Computed values

| compound | space group | case | functional | remark | result |
|---|---|---|---|---|---|
| InSeH | P1, No. 1 | - | MACE-MPA-0+D3(BJ) (machine-learned potential) | doubtful | frequency of the lowest Γ-point optical mode (negative values denote imaginary frequencies) 39.58 1/cm |
| RbAcS₂ | P6₃/mmc, No. 194 | - | optB86b-vdW | - | frequency of the lowest Γ-point optical mode (negative values denote imaginary frequencies) 30.48 1/cm |
| NbPtMo₂Se₈ | Pmm2, No. 25 | - | r2SCAN+D3(BJ) | - | frequency of the lowest Γ-point optical mode (negative values denote imaginary frequencies) 23.77 1/cm |
| TiSi2-type RuAl₂ | - | -1% biaxial strain parallel to (001) | PET-MAD-S 1.6 (machine-learned potential) | - | frequency of the lowest Γ-point optical mode (negative values denote imaginary frequencies) 127.9 1/cm |
| 2H-WSe2 | P63/mmc | +1.5% shear strain between [11-20] and [0001] | GFN1-xTB (tight binding) | doubtful: it relaxed to a cell whose proportions differ from the given one's by over 8% | frequency of the lowest Γ-point optical mode (negative values denote imaginary frequencies) 22.78 1/cm |
| In₅GaP₄Sb₂ | C222, No. 21 | - | HSE06 | - | frequency of the lowest Γ-point optical mode (negative values denote imaginary frequencies) 49.11 1/cm |
| Hf₂TiS₄Se₂ | Cm, No. 8 | - | r2SCAN+D3(BJ) | - | frequency of the lowest Γ-point optical mode (negative values denote imaginary frequencies) 58.36 1/cm |
| SrAl₂S₄ | I422, No. 97 | - | PBEsol | - | frequency of the lowest Γ-point optical mode (negative values denote imaginary frequencies) 60.91 1/cm; orientationally averaged electronic relative permittivity εr,∞ 4.851; directionally averaged long-wavelength refractive index 2.202; extraordinary minus ordinary refractive index 0.122 |
| YScIn₂N₄ | I4/mmm, No. 139 | external pressure of 16 GPa | r2SCAN | - | frequency of the lowest Γ-point optical mode (negative values denote imaginary frequencies) 138.2 1/cm |
| CaMgZnAl | F-43m | at 3 GPa | HSE06 | - | frequency of the lowest Γ-point optical mode (negative values denote imaginary frequencies) 127.3 1/cm |
| PdGe | P2₁3, No. 198 | external pressure of 5 GPa | HSE06 | - | frequency of the lowest Γ-point optical mode (negative values denote imaginary frequencies) 60.57 1/cm |
| SrCaSc₄O₈ | F4̄3m, No. 216 | +2.25% biaxial strain in (110), no Poisson relaxation | HSE06 | - | frequency of the lowest Γ-point optical mode (negative values denote imaginary frequencies) 151.5 1/cm |